* Sn2Bi (space group Fmmm): r2SCAN+rVV10 (remark: elastically unstable) elastic modulus c11 128 GPa, elastic modulus c12 10.6 GPa, elastic modulus c13 9.6 GPa, elastic modulus c22 101 GPa, elastic modulus c23 50.5 GPa, elastic modulus c33 103 GPa
* Y2MgPt3Ga4 (space group P-4m2): r2SCAN meta-GGA bare conduction-electron plasma energy E_p 4.88 eV, minimum unscreened plasma energy over polarizations 2.78 eV, lowest plasmon excitation energy 14.57 eV, plasmonic quality factor −ε_1/ε_2 at 633 nm 0.77, solar absorptance at zero transmittance 36 %, VLT (10 nm film) 39 %
* Nb2PdPt3 (space group Pmm2): r2SCAN meta-GGA product of resistivity and electron mean free path along the least favourable axis 24.3 ×10⁻¹⁶ Ω m²
* Pt2Al3 (space group P-3m1): MACE-MPA-0 (machine-learned potential) (remark: without LO-TO splitting) highest optical phonon frequency at Γ 335 cm^-1
* AlAs(001)/ZrPt3 interface: r2SCAN with HSE06 band edges (remark: this method failed its lab check) n-type barrier height 0.95 eV, p-type barrier height 1.04 eV
* BSi2As (space group I-42d): DFT (PBEsol) wavenumber of the lowest-lying optical phonon at the Brillouin zone centre (negative if imaginary) 143.0 cm^-1
* Mn3FeNi2 (space group P4/mmm): BLYP (remark: doubtful: it includes the strain energy of another functional's geometry) formation energy 0.05 eV atom⁻¹
* CsRbAu2Te2Se4 (space group C2), ε_[100] = +0.5%, uniaxial: DFT (PBEsol) wavenumber of the lowest-lying optical phonon at the Brillouin zone centre (negative if imaginary) 20.28 cm^-1
* cascandite (CaScSi3O8(OH)): r2SCAN meta-GGA highest LO frequency of the IR-active modes 2982 cm^-1
* Th2ScBi2Se (space group P-3m1): r2SCAN+rVV10 volumetric mass density 9.67 g/cm^3, energy above the convex hull of competing phases 24 meV atom⁻¹, E_coh 5.23 eV atom⁻¹, DOS at E_F 0.74 per eV per atom
* RbCrCl3 (space group C2/c): DFT (PBEsol) (remark: not the ground state) formation energy -1.39 eV atom⁻¹
* Sr2Pd (space group Pnma): r2SCAN meta-GGA G 9.5 GPa, Young's modulus E 25.6 GPa, Poisson's ratio (μ) 0.36, volumetric mass density 4.77 g/cm^3, bulk modulus 29.6 GPa, universal elastic anisotropy index 2.1
* Sc5C (space group R-3m), B substituting for C, sublattice concentration 1/4: DFT-LDA mean density of states in a window of roughly ±0.4 eV centred on E_F 1.467 states/eV per atom
* ZnSbAsO6 (space group P-31c): HSE06 hybrid DFT ε_∞ 3.76, refractive index 1.94, birefringence 0.167, normal-incidence reflectance below the band gap 0.102, optical polarizability 11.1 Å³ per formula unit
* LaAg2GaS4 (space group I-42m): HSE06+D3 net spin moment 0.00 Bohr magnetons per atom
* Li4MgTeO6 (space group C2): r2SCAN meta-GGA hole mass 2° off [101] 1.4 mₑ, hole mass along the b-axis 2.3 mₑ, hole mass 2° off [10−1] 7.9 mₑ